{"compound": "UCuGa", "space_group": "P-62m", "method": "SevenNet-l3i5 (machine-learned potential)", "remark": "doubtful: it relaxed to a cell whose proportions differ from the given one's by over 8%", "cell volume [Å³]": 155.3, "number of atoms in the cell": 9, "volume per atom [Å³]": 17.25}